Q: What does r²SCAN give for La₃Ir₂Al₄ [C2/m]?
A: The interband contribution to ε2 at 0.5 eV is 68, the interband contribution to ε2 at 0.75 eV is 40, the interband contribution to ε2 at 1 eV is 37, the interband contribution to ε2 at 1.25 eV is 31, the interband contribution to ε2 at 1.5 eV is 26 and the interband contribution to ε2 at 2 eV is 18.